Simulation summary

Si5C3 (space group I-42m)
functional: r2SCAN
unit cell volume (Z = 2): 198.8 Å³

ZrSr$_{2}$GeO$_{6}$ (space group C2/m, #12)
functional: SevenNet-0 (machine-learned potential)
unit cell volume (20 atoms): 257.4 Å³

rutile-type IrO$_{2}$
functional: PBEsol
unit cell volume (Z = 2): 63.06 Å³

AlKF$_{4}$ (space group I-4m2, #119)
functional: LDA
unit cell volume: 167.5 Å³
number of atoms in the cell: 12

ZrTi2N3 (space group Immm)
functional: PET-OMat-S (machine-learned potential)
unit cell volume: 126.6 Å³
number of formula units Z: 2
volume per atom: 10.55 Å³

SnGaZn$_{4}$Y$_{6}$ (space group C2/m, #12)
functional: r2SCAN
unit cell volume (Z = 2): 560.1 Å³
volume per atom: 23.34 Å³

CoCu$_{3}$ (space group Pmmm, #47)
functional: SevenNet-0 (machine-learned potential)
unit cell volume: 46.66 Å³
number of formula units Z: 1

RuCo2Ni2 (space group C2/m)
functional: SevenNet-0 (machine-learned potential)
unit cell volume (Z = 2): 115.2 Å³
volume per atom: 11.52 Å³